{"formula": "ZrNiCuIn", "sg": "F-43m", "xc": "PET-OMat-S (machine-learned potential)", "unit cell volume (Z = 4) [Å³]": 257.3}
{"formula": "Al2GeSiAs2", "sg": "P3m1", "xc": "r2SCAN meta-GGA", "unit cell volume [Å³]": 134.6, "number of formula units Z": 1}
{"formula": "LaLuAl2O6", "sg": "I-42m", "xc": "SevenNet-0 (machine-learned potential)", "unit cell volume (Z = 2) [Å³]": 211.5}
{"formula": "AuInBi", "sg": "F-43m", "xc": "r2SCAN meta-GGA", "unit cell volume (12 atoms) [Å³]": 319.7}
{"formula": "La2P3N7", "sg": "P-421m", "xc": "r2SCAN meta-GGA", "unit cell volume [Å³]": 300.2, "number of atoms in the cell": 24}
{"formula": "RbCoS2", "sg": "R-3m", "xc": "DFT (PBEsol)", "unit cell volume (hexagonal axes) [Å³]": 223.5, "number of atoms in the cell": 12}
{"formula": "LiAl2S3I", "sg": "Cm", "xc": "r2SCAN meta-GGA", "unit cell volume (Z = 2) [Å³]": 333.4}
{"formula": "Ti4Sb7Se17", "sg": "P3", "xc": "r2SCAN+D4", "unit cell volume [Å³]": 740.0, "number of atoms in the cell": 28}
{"formula": "NiIr5", "sg": "Pmmn", "xc": "r2SCAN meta-GGA", "unit cell volume [Å³]": 164.3, "number of atoms in the cell": 12}
{"formula": "BaCaCuAg", "sg": "Amm2", "xc": "DFT (PBEsol)", "unit cell volume (8 atoms) [Å³]": 227.7, "volume per atom [Å³]": 28.46}
{"formula": "LaGa3Al", "sg": "I4mm", "xc": "r2SCAN+SOC", "unit cell volume [Å³]": 207.0, "number of formula units Z": 2}
{"formula": "Mg2ZnO3", "sg": "P4/mmm", "xc": "r2SCAN meta-GGA", "unit cell volume (24 atoms) [Å³]": 226.8}
{"formula": "Co2TaGe", "sg": "I4/mmm", "xc": "r2SCAN meta-GGA", "unit cell volume [Å³]": 206.6, "number of formula units Z": 4}
{"formula": "CuIn5", "sg": "I4/mcm", "xc": "DFT (PBEsol)", "unit cell volume (24 atoms) [Å³]": 547.1}
{"formula": "Ba2OsO5(OH)", "sg": "Cm", "xc": "r2SCAN meta-GGA", "unit cell volume (Z = 2) [Å³]": 290.4}
{"formula": "defect chalcopyrite ZnGa2S4", "sg": "I-4", "xc": "rev-vdW-DF2", "unit cell volume (Z = 2) [Å³]": 291.3}
{"formula": "BaTaN2", "sg": "Cmce", "xc": "r2SCAN meta-GGA", "unit cell volume [Å³]": 601.6, "number of formula units Z": 8}
{"formula": "cubic Ag2O", "xc": "r2SCAN meta-GGA", "unit cell volume (Z = 2) [Å³]": 107.6}
{"formula": "In2Ga5As7", "sg": "R3m", "xc": "r2SCAN meta-GGA", "unit cell volume (hexagonal axes) [Å³]": 1023, "number of formula units Z": 3}
{"formula": "1T-TaSe2", "sg": "P-3m1", "xc": "PBE+D3(BJ)", "unit cell volume (3 atoms) [Å³]": 63.06, "volume per atom [Å³]": 21.02}
{"formula": "Sc3TiSn2N2", "sg": "P3m1", "xc": "r2SCAN+D3(BJ)-ATM", "unit cell volume [Å³]": 128.4, "number of atoms in the cell": 8}
{"formula": "Cr2GeC MAX phase", "sg": "P6_3/mmc", "xc": "PBE0", "unit cell volume (8 atoms) [Å³]": 98.48}
{"formula": "trigonal Se", "sg": "P3_121", "xc": "r2SCAN+D3(BJ)", "unit cell volume [Å³]": 81.07, "number of atoms in the cell": 3}
{"formula": "PtZn2Cu", "sg": "Cmmm", "xc": "HISS", "unit cell volume [Å³]": 109.3, "number of formula units Z": 2}
{"formula": "Sc2Pt3Si2", "sg": "Pbam", "xc": "MACE-MPA-0 (machine-learned potential)", "unit cell volume (14 atoms) [Å³]": 227.5, "volume per atom [Å³]": 16.25}
{"formula": "BaAg3AuCd", "sg": "P-6m2", "xc": "r2SCAN meta-GGA", "unit cell volume (6 atoms) [Å³]": 139.2}
{"formula": "CsNiAsO4", "sg": "Pna21", "xc": "PBE+U", "unit cell volume (28 atoms) [Å³]": 515.2}
{"formula": "C4H10N8O8", "sg": "P2_1/c", "xc": "r2SCAN+rVV10", "unit cell volume [Å³]": 520.8, "number of atoms in the cell": 60, "volume per atom [Å³]": 8.680}
{"formula": "Fe4PtNi3", "sg": "I4/mmm", "xc": "EAM (force field)", "unit cell volume [Å³]": 183.0, "number of formula units Z": 2}
{"formula": "La4Pd2Ag5", "sg": "P2/m", "xc": "r2SCAN meta-GGA", "unit cell volume (Z = 1) [Å³]": 274.6}
{"formula": "YIrP", "sg": "P2_13", "xc": "r2SCAN meta-GGA", "unit cell volume [Å³]": 229.1, "number of formula units Z": 4}
{"formula": "CaMgCu", "sg": "P-62m", "xc": "DFT (PBEsol)", "unit cell volume [Å³]": 198.3, "number of atoms in the cell": 9}